## HgSb2SeSCl2 (Cm)
GGA-PBEsol results
cell parameter a: 13.99 angstrom
lattice parameter b: 3.880 angstrom
c: 7.302 angstrom
theoretical density: 5.531 g/cc
average nearest-neighbor distance: 2.740 angstrom
lattice parameter β (conventional cell): 108.5 °